SrCo2Sb2 (space group I4/mmm) by r2SCAN meta-GGA → total magnetic moment 1.91 μB/formula unit
PtTi (space group P2₁/m, no. 11) by r2SCAN meta-GGA → total magnetic moment 0.00 μB/formula unit